Simulation summary

Within r2SCAN, N2 Ti1 Y1 [P4/n] is found to have a volume of 12 A^3/atom.
Within PBE0, the H–vacancy complex (H_i–V_Sc) in bixbyite scandium oxide is found to have a metastable acceptor ionization energy (0/-) of 1.88 eV and a metastable E(-/2-) - E_VBM of 1.87 eV.
Rb3KCe2Se6 [C2/m] was studied in r2SCAN+rVV10 shifted to the HSE06 gap, where its refractive index at 11° from [001] at a wavelength of 589 nm equals 2.49, its refractive index at 589 nm for light polarized along b equals 2.91 and its index of refraction at 27° to the a-axis for a wavelength of 589 nm equals 3.16.
Within r2SCANh, NaErTi2O6 [Pmn21] (remark: 4f levels left out) is found to have a calculated E_g (direct) of 3.90 eV and a calculated SOC-corrected band gap of 3.81 eV.
Within r2SCAN, Ca1 Mg1 P1 [I4/mmm] is found to have an orbital-resolved DOS at E_F for Ca 3d (eV⁻¹ per Ca atom) of 0.099 and an orbital-resolved DOS at E_F for P 3p (eV⁻¹ per P atom) of 0.072.
Bi1 Mg1 O12 P3 Ti1 [R3c] was studied in r2SCAN, where its minimum P–O interatomic distance equals 1.50 Å, its minimum Ti–O interatomic distance equals 1.92 Å, its minimum Mg–O interatomic distance equals 2.12 Å and its minimum Bi–O interatomic distance equals 2.28 Å.
Holes in the valence band of As2 O8 Sr1 Zr1 [C2/m] was studied in HSE06+SOC, where its peak thermoelectric power factor per relaxation time at 300 K equals 14 ×10¹⁰ W/(m K² s), its peak thermoelectric power factor per relaxation time at 600 K equals 20 ×10¹⁰ W/(m K² s) and its peak thermoelectric power factor per relaxation time at 900 K equals 23 ×10¹⁰ W/(m K² s).
Sc2 Se4 Sn1 [C2/m] was studied in PBEsol, where its lowest zone-center optical phonon frequency (negative if imaginary) equals 59.58 1/cm.